Computed values

At the r2SCAN+rVV10 level, CsAgSe4 (P212121) shows an electron effective mass m$_{e}$* along the a direction of 0.46 m₀, an effective electron mass in the c direction of 2.7 m₀ and an electron effective mass along the b axis of 5.0 m₀.

According to PBEsol+DMFT, TiCo (Pm$\bar{3}$m) (-2% equibiaxial strain in (110)) has a largest paramagnetic-state d-shell local moment at long times of 0.390 μB, a largest unscreened (instantaneous) d-shell local moment of 1.623 μB and a quasiparticle mass renormalization of 1.544.

According to HSE06, BaPuO$_{4}$(OH)·H$_{2}$O (P$\bar{1}$) has a calculated E$_{g}$^dir of 3.60 eV.

According to HSE06, CuCrO$_{4}$ (copper chromate) (C2/c) has a magnitude of the largest Cu magnetic moment within atomic spheres of 0.72 μB.

At the HSE06 level, LaMgPbH (P4/nmm) shows a bandgap calculated with spin–orbit coupling (SOC) of 0.00 eV.

At the r²SCAN level, LaPd$_{2}$Al$_{3}$ (P6/mmm) shows an electric field gradient V$_{zz}$ at La of 9.90 ×10²¹ V/m², an EFG asymmetry (La) of 0.00, a magnitude of C$_{Q}$(La) of 49.3 MHz, a highest-frequency La NQR line of 10.6 MHz, an electric field gradient V$_{zz}$ at Al of -1.61 ×10²¹ V/m² and an EFG asymmetry (Al) of 0.08.

At the r²SCAN level, V$_{2}$NiSi$_{2}$ (C2/m) shows an electric field gradient V$_{zz}$ at Ni of 1.44 ×10²¹ V/m², an EFG asymmetry (Ni) of 0.85, a magnitude of C$_{Q}$(Ni) of 5.63 MHz and a highest-frequency Ni NQR line of 3.14 MHz.

According to r2SCAN+rVV10, Na$_{2}$CePuTe$_{4}$ (P2/m) has a calculated E$_{g}$^dir of 0.23 eV.

At the r²SCAN level, interstitial H at the Mo(110)/4H-SiC(0001) interface (1.22×10¹⁴ cm⁻²) (remark: the contact is strongly strained; a lone dopant may differ; an idealized interface; this method failed its lab check on Si and Ge) shows a ΔE of the interstitial in bulk 4H-SiC, referenced to the main interface site of 2.97 eV, a relative energy of the interface interstitial (main interface site as zero) of 0.00 eV and an interstitial site energy in the bulk-like region of Mo, referenced to the main interfacial site of 0.88 eV.

According to r²SCAN, Mn$_{2}$FeAl (Pmmm) has a reflectance at 450 nm of 52 %, a reflectance at 550 nm of 55 %, a reflectance at 633 nm of 58 % and a reflectance at 650 nm of 59 %.

At the r2SCAN+rVV10 level, a trigonal Ag$_{2}$F(01$\bar{1}$1)/zinc-blende BN(110) stack shows a minimum atom–atom distance between film and substrate of 1.44 Å and a dipole potential step across the interface of -0.10 eV.

According to r²SCAN, YPt$_{2}$O$_{6}$ (P$\bar{3}$1m) has a CIELAB lightness of 51, an a* (CIELAB colour) of -4, a colour coordinate b* of -3 and a colour coordinate C* (CIELAB) of 5.

According to PBEsol, chalcopyrite CuBSe2 (I-42d) has a lowest zone-center optical phonon frequency (negative if imaginary) of 74.75 cm-1, a Tr(κ$_{L}$)/3 at room temperature of 8.576 W/m·K, a lattice thermal conductivity κ$_{⊥}$ (normal to c) at room temperature of 8.400 W/m·K and a directionally averaged lattice thermal conductivity at room temperature without isotope scattering of 8.928 W/m·K.

According to r2SCAN+U, RbMnF$_{4}$·H$_{2}$O (C2/c) has a shear modulus μ of 12.6 GPa, a Young's modulus of 32.5 GPa, a Poisson's ratio of 0.29, a crystallographic density D$_{x}$ of 3.41 g cm⁻³, a B of 22.5 GPa and an elastic anisotropy (universal index) of 1.8.

According to HSE06 + SOC, the InAsSb (37.5% Sb)/InAsSb (18.75% Sb) interface on InAs(001) (remark: a layer has next to no gap) has a barrier height for electrons going from InAs$_{0.625}$Sb$_{0.375}$ to InAs$_{0.8125}$Sb$_{0.1875}$ of -0.107 eV, a barrier height for holes going from InAs$_{0.625}$Sb$_{0.375}$ to InAs$_{0.8125}$Sb$_{0.1875}$ of 0.197 eV, a calculated energy gap of InAs$_{0.625}$Sb$_{0.375}$ of 0.022 eV and a calculated energy gap of InAs$_{0.8125}$Sb$_{0.1875}$ of 0.112 eV.

According to r²SCAN, Ti$_{5}$Mo (P$\bar{1}$) has a plasma frequency of 3.11 eV, an RMS Fermi velocity of 2.40 ×10⁵ m/s, a ρ$_{0}$ × λ of 13.1 ×10⁻¹⁶ Ω m², a smallest principal plasma frequency of 2.41 eV, an ω$_{p}$,max of 3.63 eV and a ρλ product along the best axis of 9.75 ×10⁻¹⁶ Ω m².